DFT results

r²SCAN with HSE06's shift gives amorphous Al51Si49 oxynitride with 22% N (remark: a learned potential made the glass) a calculated Tauc optical gap of 5.593 eV and a refractive index at a wavelength of 633 nm of 1.702.

r²SCAN with HSE06's shift predicts that amorphous Ti81Bi19 oxide (remark: a learned potential made the glass) has a calculated Tauc optical gap of 3.78 eV and a refractive index at a wavelength of 633 nm of 2.450.

r²SCAN with HSE06's shift gives Si29Te39S32 glass (at.%) (remark: a learned potential made the glass; this method failed a lab check: Tauc gap, between like materials) a calculated Tauc optical gap of 1.382 eV.

r²SCAN with HSE06's shift predicts that Ge11Si10As17Se62 glass (at.%) (remark: a learned potential made the glass; this method failed a lab check: Tauc gap, between like materials) has a calculated Tauc optical gap of 1.915 eV.